Calculated properties

- NaCl-type PaP: DFT-r2SCAN DOS(E_F) (with SOC) 0.96 per eV per atom
- Sn4Pd3RhBa2 [P-4m2]: DFT-r2SCAN DOS(E_F) (with SOC) 0.57 per eV per atom
- La2Te5 [Cmcm]: r2SCAN+rVV10 DOS(E_F) (with SOC) 0.18 per eV per atom
- InAuCa2 [P4/mmm]: DFT-r2SCAN DOS(E_F) (with SOC) 0.51 per eV per atom